Simulation summary

* LaAg5Ga2 [Immm]: r2SCAN meta-GGA unit cell volume (Z = 2) 321.1 Å³
* Li3PS4 [I-42m]: DFT (PBEsol) unit cell volume 306.4 Å³, number of formula units Z 2, volume per atom 19.15 Å³
* HfMnP [Pnma]: r2SCAN meta-GGA unit cell volume (Z = 4) 171.7 Å³
* LaWO4Cl [Pnma]: r²SCAN+rVV10 unit cell volume (Z = 4) 440.2 Å³